DFT results

According to DFT (PBEsol), La2PtTe in R-3m has a lowest ω_opt(Γ) (< 0 if imaginary) of 74.38 cm⁻¹.
At the r2SCAN meta-GGA level, Rh2ZnGa in Fm-3m shows an elastic stiffness constant C11 of 315 GPa, an elastic stiffness constant C12 of 156 GPa and an elastic stiffness constant C44 of 109 GPa.
According to r2SCAN+U, Y4MgV3O12 in P-1 has an elastic stiffness constant C24 of -0.9 GPa, an elastic stiffness constant C25 of -1.8 GPa, an elastic stiffness constant C26 of 9.1 GPa, an elastic stiffness constant C34 of 9.7 GPa, an elastic stiffness constant C35 of 4.3 GPa and an elastic stiffness constant C36 of 2.9 GPa.
According to r2SCAN+rVV10, URb2O2I4 in C2/m, No. 12 has an average Bader volume of Rb of 29.9 Å^3, an average Bader volume of U of 17.9 Å^3, an average Bader volume of O of 20.6 Å^3 and an average Bader volume of I of 52.5 Å^3.
According to r2SCAN meta-GGA, the Ga 2p core level of SrGaO(BO3) in Pccn (reference: gallium, in space group 64) has a core-level-to-VBM binding energy difference of 1115.43 eV, a chemical shift of the core level of -0.97 eV, an initial-state core-level shift of -3.49 eV and a final-state contribution to the CLS of 2.52 eV.
According to r2SCAN+rVV10 with HSE06 band edges, cubic LaS (100)/monoclinic Y2SiO5 (10-1) (remark: this method failed a lab check: a barrier's change between two metals on one substrate) has a barrier height ΦBn of 1.17 eV and a barrier height ΦBp of 5.39 eV.
At the r2SCAN meta-GGA level, Zr4HfSc3 in Pmm2, No. 25 shows a Re(ε) at 633 nm of 2.0 and an imaginary part of the relative permittivity at 633 nm of 23.
According to r2SCAN with spin–orbit coupling, YP5O14 (yttrium pentaphosphate) in P1, No. 1 has a VB spin splitting of 0.00 meV and a SOC-induced conduction-band spin splitting of 0.00 meV.
According to TPSS, ordered In0.5Al0.5P0.25Sb0.75 in P-4m2, No. 115 (remark: doubtful: it includes the strain energy of another functional's geometry) has an E_f of -0.1 eV/atom.
At the r2SCAN meta-GGA level, the (110) surface of FePrGe3 in I4mm, No. 107 (a half layer of Ge termination above PrFeGe) shows a surface energy per unit area of 1.1 J/m².
At the HSE06 hybrid DFT level, p-type carriers in zircon-type holmium arsenate shows a Seebeck coefficient at 900 K and a carrier concentration of 1e+18 cm⁻³ of 874 μV K⁻¹, a Seebeck coefficient at 900 K and a carrier concentration of 1e+19 cm⁻³ of 676 μV K⁻¹, a Seebeck coefficient at 900 K and a carrier concentration of 1e+20 cm⁻³ of 477 μV K⁻¹ and a Seebeck coefficient at 900 K and a carrier concentration of 1e+21 cm⁻³ of 279 μV K⁻¹.
At the HSE06 hybrid DFT level, the XPS Ge 3d5/2 signal of kesterite copper zinc germanium sulfide shows a core-level-to-VBM binding energy difference of 30.06 eV.
At the HSE06 hybrid DFT level, Zn2MgBr6 in C2/c, No. 15 shows a calculated band gap of 4.3 eV.
At the DFT (PBEsol) level, a (100) slab of Mg2BaGe2 (t ≈ 9 Å, outermost Mg atoms replaced with Zn) shows a workfunction of 3.5 eV.
According to r2SCAN meta-GGA, MgY3 in P4/mmm, No. 123 has an interband contribution to ε2 at 0.5 eV of 57, an interband contribution to ε2 at 0.75 eV of 39, an interband contribution to ε2 at 1 eV of 29, an interband contribution to ε2 at 1.25 eV of 22, an interband contribution to ε2 at 1.5 eV of 17 and an interband contribution to ε2 at 2 eV of 16.
At the r2SCAN+rVV10 level, the 237Np Mössbauer spectrum of Np2O5Cl4 in P-1, No. 2 shows a Np isomer shift relative to NpAl2 of -64 mm/s, an e²qQ for Np of 244.24 mm/s, an electric field gradient Vzz at Np of 125 ×10²¹ V/m² and a η of the EFG at Np of 0.16.
At the r2SCAN meta-GGA level, BiRh2Mg in I4/mmm, No. 139 shows an interband contribution to ε2 at 3 eV of 11 and an interband contribution to ε2 at 5 eV of 9.4.
According to r2SCAN meta-GGA, Ru5Zr2SiB2 in P4/mbm, No. 127 has a free-carrier plasma energy without interband screening of 3.40 eV, a minimum Drude plasma frequency over polarization directions of 2.27 eV, a ħω of the lowest plasmon of 22.63 eV, a percentage of solar radiation absorbed by an opaque slab of 50 %, a luminous transmittance T_lum for a 10 nm thin film of 21 % and an energy width ΔE of the hyperbolic window of 0.00 eV.
At the HSE06 hybrid DFT level, Ag_i in amorphous Ga2O3 (remark: this method failed its lab check; a learned potential made the glass) shows a SD of the (+2/+1) level above EV over sites of 0.35 eV.
At the r2SCAN meta-GGA level, LiTlB2F8 in R-3, No. 148 shows an E_f of -3.0 eV/atom.
According to DFT (PBEsol), Ga3Co2Mn in P4/mmm, No. 123 has a total magnetic moment per atom of 0.4 μB/atom.
At the r2SCAN+rVV10 level, In2Sn2Bi3 in Cmmm shows an electric field gradient Vzz at In of 2.44 ×10²¹ V/m², a η of the EFG at In of 0.31, a magnitude of the In quadrupole coupling constant of 45.5 MHz, a highest zero-field quadrupole resonance frequency of the In nuclei of 7.52 MHz, an electric field gradient Vzz at Sn of -3.45 ×10²¹ V/m² and a η of the EFG at Sn of 0.29.
At the r2SCAN meta-GGA level, the (101) surface of NiCrGdSmSi4 in Pmmn, No. 59 shows a workfunction of 3.0 eV.
At the r2SCAN with hybrid band edges level, 4H-SiC with an a-Y0.8Zr0.2O1.16N0.29 overlayer (remark: a learned potential made the glass) shows a valence-band offset ΔEv (barrier for holes) of 1.116 eV.